{"formula": "Sn4Ge4SeS7", "sg": "P1", "xc": "r2SCAN+rVV10", "energy relative to the composition-weighted average of SnGeS2 and SnGeSe2 in their P21/c forms [meV per atom]": 1.973}